First-principles data

According to PBEsol, tetragonal ordered Sr<sub>0.5</sub>Ca<sub>0.5</sub>S<sub>3</sub> [P-4] has a frequency of the lowest Γ-point optical mode (negative values denote imaginary frequencies) of 86.77 cm-1, an average high-frequency dielectric constant of 7.675 and a mean long-wavelength refractive index of 2.771. According to r2SCAN, trigonal ScInGaN<sub>3</sub> [P3m1] (at 3 GPa) has a frequency of the lowest Γ-point optical mode (negative values denote imaginary frequencies) of 115.2 cm-1, an average κ<sub>L</sub> at 300 K of 7.650 W/m-K, a κ<sub>L</sub> (⊥ c, 300 K) of 7.917 W/m-K, a c-axis lattice thermal conductivity at 300 K of 7.117 W/m-K and a direction-averaged lattice contribution to the thermal conductivity at 300 K with every element isotopically pure of 7.670 W/m-K. According to SevenNet-l3i5 (machine-learned potential), monoclinic BaPbHgO<sub>2</sub>Br<sub>2</sub> [Cm] has a frequency of the lowest Γ-point optical mode (negative values denote imaginary frequencies) of 38.25 cm-1. At the r2SCAN level, hexagonal Ba<sub>2</sub>CuAu [P6<sub>3</sub>/mmc] (+1.5% uniaxial strain along [1-100], other dimensions held) shows a frequency of the lowest Γ-point optical mode (negative values denote imaginary frequencies) of 10.30 cm-1. At the HSE12 level, NiAs-type PdTe (+2.4% uniaxial strain along [1-100]) shows a frequency of the lowest Γ-point optical mode (negative values denote imaginary frequencies) of 66.50 cm-1. At the PBEsol level, trigonal In<sub>6</sub>As<sub>5</sub>N [P31m] (-0.5% biaxial strain in the (10-10) plane) shows a frequency of the lowest Γ-point optical mode (negative values denote imaginary frequencies) of 40.94 cm-1. According to LDA, cubic MgY<sub>3</sub>O [Pm-3m] has a frequency of the lowest Γ-point optical mode (negative values denote imaginary frequencies) of 130.6 cm-1. At the HSE06 level, trigonal BaSrCa<sub>2</sub>O<sub>2</sub>Se<sub>2</sub> [P3m1] (on the lattice of BaSrCa2O2S2) shows a frequency of the lowest Γ-point optical mode (negative values denote imaginary frequencies) of 50.20 cm-1. At the LDA level, AlB2 [P6/mmm] (+2.4% uniaxial strain along [11-20]) shows a frequency of the lowest Γ-point optical mode (negative values denote imaginary frequencies) of 272.7 cm-1. According to r2SCAN, rhombohedral In<sub>5</sub>Ga<sub>2</sub>P<sub>5</sub>As<sub>2</sub> [R3m] has a frequency of the lowest Γ-point optical mode (negative values denote imaginary frequencies) of 31.02 cm-1. According to PBEsol, hexagonal LiSrAs [P6<sub>3</sub>/mmc] has a frequency of the lowest Γ-point optical mode (negative values denote imaginary frequencies) of 86.98 cm-1, an energy at which optical absorption first reaches 10 per micrometre of 2.081 eV, an optical reflectance for 589 nm light of 39.58 %, a refractive index n (λ = 589 nm) of 4.326, an imaginary part of the refractive index at 589 nm of 0.524 and a refractive index n (λ = 193 nm) of 1.106. According to SG4, Ca2MgO3 [P-3m1] has a frequency of the lowest Γ-point optical mode (negative values denote imaginary frequencies) of 162.8 cm-1, an average high-frequency dielectric constant of 3.770, a mean long-wavelength refractive index of 1.942 and a signed birefringence (n<sub>ε</sub> − n<sub>ω</sub>) of -0.003. At the r2SCAN level, rhombohedral NbMo<sub>2</sub>CrO<sub>6</sub> [R3] (on the lattice of VMo2CrO6) (remark: doubtful) shows a frequency of the lowest Γ-point optical mode (negative values denote imaginary frequencies) of 184.0 cm-1. According to HSE06+D3, rhombohedral F [R-3m] (at 2 GPa) has a frequency of the lowest Γ-point optical mode (negative values denote imaginary frequencies) of 32.75 cm-1. At the rVV10 level, 2H-MoTe<sub>2</sub> shows a frequency of the lowest Γ-point optical mode (negative values denote imaginary frequencies) of 22.88 cm-1. According to PET-OMat-S (machine-learned potential), KTcBr6 [R-3] has a frequency of the lowest Γ-point optical mode (negative values denote imaginary frequencies) of 26.79 cm-1.